Q: What does r²SCAN+rVV10 give for GeHfSi in #43?
A: The volume of the conventional unit cell is 399.1 Å³ and the number of atoms in the cell is 24.

Task: estimate the PET-OMAD-S (machine-learned potential) result for Ga2In3NSb4 in #160.
Answer: volume of the conventional unit cell (hexagonal axes, 30 atoms) 838.4 Å³ and volume per atom 27.95 Å³

Task: estimate the GGA-PBEsol result for Cl4KRbRuS2 in #119.
Answer: volume of the conventional unit cell 439.9 Å³, number of atoms in the cell 18 and volume per atom 24.44 Å³

Task: estimate the SevenNet-0 (machine-learned potential) result for Ca2CuPd2 in #43.
Answer: volume of the conventional unit cell (Z = 8) 852.5 Å³

Task: estimate the revPBE+D3 result for antifluorite Rb2O in Fm-3m.
Answer: volume of the conventional unit cell (12 atoms) 316.9 Å³

Q: What does vdW-DF-cx give for I9Rb3Rh2 in #160?
A: The volume of the conventional unit cell (hexagonal axes) is 1568 Å³ and the number of formula units Z is 3.

Q: What does r²SCAN give for Ag2MgGeS4 in I-4?
A: The volume of the conventional unit cell (16 atoms) is 357.9 Å³.

Task: estimate the GGA-PBEsol result for C4GeSi3 in #8.
Answer: volume of the conventional unit cell 342.7 Å³, number of formula units Z 4 and volume per atom 10.71 Å³